At the r2SCAN+U level, nickel oxide (Ni2O3) in C2/m, no. 12 shows a cell volume V (20 atoms) of 202.4 Å³. According to MACE-MPA-0+D3(BJ) (machine-learned potential), KLiSeO4 in F-43m has a volume of the unit cell of 525.5 Å³ and a number of atoms in the cell of 28. According to PBE, TiNbO4 in P21/c has a cell volume (12 atoms) of 136.9 Å³. At the r2SCAN+U level, nickel manganese titanium oxide (NiMnTi2O6) in R3, no. 146 shows a volume of the conventional unit cell (hexagonal axes, 30 atoms) of 315.3 Å³. At the MEAM (force field) level, Fe2CoNi intermetallic in P4mm, no. 99 shows a unit cell volume of 139.1 Å³ and a number of formula units Z of 3. According to r2SCAN, cesium rhodium platinum germanide (CsRhPtGe2) in I-4m2, no. 119 has a volume of the conventional unit cell (Z = 2) of 252.3 Å³ and a volume per atom of 25.23 Å³. According to PBEsol, HfSeSi in P4/nmm, no. 129 has a volume of the unit cell of 105.4 Å³ and a number of formula units Z of 2. At the PBEsol+D3 level, cesium lead bromide (CsPb2Br5) in I4/mcm, no. 140 shows a conventional cell volume of 1035 Å³ and a number of formula units Z of 4. According to revTPSS, ordered Cd0.25Mg0.75O in Pm, no. 6 has a unit cell volume of 104.6 Å³ and a number of atoms in the cell of 8. At the r2SCAN+rVV10 level, magnesium silver antimonide (Mg3AgSb3) in P2_1, no. 4 shows a volume of the conventional unit cell of 380.2 Å³, a number of atoms in the cell of 14 and a volume per atom of 27.16 Å³. At the r2SCAN level, lithium barium tantalum sulfide (LiBaTaS4) in I-4, no. 82 shows a unit cell volume (14 atoms) of 381.6 Å³ and a volume per atom of 27.26 Å³. At the optB86b-vdW level, CsC8 in P6/mmm shows a unit cell volume (Z = 1) of 127.9 Å³ and a volume per atom of 14.21 Å³. At the PBEsol level, scandium copper gold silicide (Sc3Cu2AuSi3) in Amm2, no. 38 shows a unit cell volume (Z = 2) of 281.5 Å³. At the PET-OMAD-S (machine-learned potential) level, tantalum vanadium tungsten nitride (TaVWN3) in Amm2, no. 38 shows a unit cell volume of 117.0 Å³ and a number of atoms in the cell of 12. According to SevenNet-l3i5 (machine-learned potential), Mn3TlTe3 in P63/m has a volume of the unit cell (Z = 2) of 332.9 Å³. According to GFN1-xTB (tight binding), GeSi in Pm, no. 6 has a unit cell volume of 185.0 Å³ and a number of formula units Z of 4. According to r2SCAN, BaCdO2 in Pnma has a cell volume V (16 atoms) of 270.7 Å³. According to optB86b-vdW, GeSe in Pmn2_1, no. 31 has a cell volume V of 186.9 Å³, a number of formula units Z of 4 and a volume per atom of 23.36 Å³. At the r2SCAN+D3(BJ) level, CdI2-type I2Mg shows a conventional cell volume (3 atoms) of 102.8 Å³. At the PBEsol level, chromium palladium phosphide (CrPdP) in P-62m, no. 189 shows a volume of the unit cell of 122.0 Å³, a number of atoms in the cell of 9 and a volume per atom of 13.56 Å³. At the PET-MAD-S 1.6 (machine-learned potential) level, barium tin sulfide (Ba5SnS6) in C2/m, no. 12 shows a unit cell volume of 759.6 Å³ and a number of atoms in the cell of 24. According to PBEsol, rock-salt SSr has a unit cell volume of 214.0 Å³ and a number of formula units Z of 4. According to LAK, ScIrCo2 in P4/mmm (remark: doubtful: a missing or small moment may come from starting with too little spin, or none) has a unit cell volume of 54.96 Å³, a number of formula units Z of 1 and a volume per atom of 13.74 Å³. According to r2SCAN, Co4Ni3 intermetallic in Immm, no. 71 has a cell volume V of 149.0 Å³ and a number of formula units Z of 2. According to LDA, BiBrSe in P2_1/m, no. 11 has a cell volume (Z = 2) of 183.3 Å³. According to revTPSS, scandium selenide (Sc2Se3) in R-3c, no. 167 has a cell volume V (hexagonal axes, 30 atoms) of 726.7 Å³. At the r2SCAN+rVV10 level, SeSi2 in Cmcm, no. 63 shows a unit cell volume (Z = 4) of 274.1 Å³ and a volume per atom of 22.84 Å³. According to revPBE, rock-salt BrTl in Fm-3m, no. 225 has a conventional cell volume (8 atoms) of 337.7 Å³ and a volume per atom of 42.21 Å³. At the r2SCAN+rVV10 level, NiSiTe in R-3m shows a unit cell volume (hexagonal axes, 18 atoms) of 326.3 Å³. At the r2SCAN level, Ni14GaSn in P4/mmm shows a cell volume of 179.5 Å³ and a number of atoms in the cell of 16. At the PET-OMAD-S (machine-learned potential) level, CaZnGa intermetallic in P6_3/mmc, no. 194 shows a unit cell volume (Z = 2) of 122.2 Å³ and a volume per atom of 20.36 Å³. According to r2SCAN, AsRhS in P2_13, no. 198 has a cell volume V of 195.9 Å³ and a number of formula units Z of 4.